At the r²SCAN+rVV10 level, Pt$_{4}$SnGe$_{3}$Te$_{4}$ in R3, #146 shows a unit cell volume (hexagonal axes) of 763.6 Å³, a number of formula units Z of 3 and a volume per atom of 21.21 Å³.

At the revPBE level, GeSnO$_{4}$ in F-43m, #216 shows a cell volume V of 634.3 Å³ and a number of formula units Z of 4.

According to r2SCAN meta-GGA, YCo5 in P6/mmm has a cell volume V (6 atoms) of 82.50 Å³.

At the DFT (PBEsol) level, GeO2 in Pa-3 shows a conventional cell volume of 104.6 Å³ and a number of formula units Z of 4.

At the DFT (PBEsol) level, Sc$_{3}$W$_{2}$Se in Immm, #71 shows a unit cell volume of 232.1 Å³ and a number of atoms in the cell of 12.

At the r2SCAN meta-GGA level, Pd$_{5}$SnSi in P4/mmm, #123 shows a unit cell volume (Z = 1) of 109.5 Å³.

According to DFT (PBEsol), NaCuS in F-43m, #216 has a unit-cell volume of 204.6 Å³ and a number of atoms in the cell of 12.

At the r²SCAN+rVV10 level, CaPbTe$_{2}$ in P4/mmm, #123 shows a unit cell volume of 132.9 Å³ and a number of formula units Z of 1.